DFT results

## orthorhombic palladium disulfide (PdS2)
r²SCAN+rVV10 results
heat capacity at constant volume (50 K): 15.0 J/(mol K)
heat capacity at constant volume (100 K): 33.9 J/(mol K)
heat capacity at constant volume (200 K): 56.7 J/(mol K)
heat capacity at constant volume (298 K): 65.4 J/(mol K)
heat capacity at constant volume (600 K): 72.3 J/(mol K)
heat capacity at constant volume (1000 K): 73.8 J/(mol K)
experiment: heat capacity 15.748 cal/(mol K) (298 K)

## Bi₂OSe₂ in Cmc2₁
r²SCAN+rVV10 results
heat capacity at constant volume (50 K): 55.0 J/(mol K)
heat capacity at constant volume (100 K): 88.5 J/(mol K)
heat capacity at constant volume (200 K): 110.5 J/(mol K)
heat capacity at constant volume (298 K): 117.5 J/(mol K)
heat capacity at constant volume (600 K): 123.0 J/(mol K)
heat capacity at constant volume (1000 K): 124.0 J/(mol K)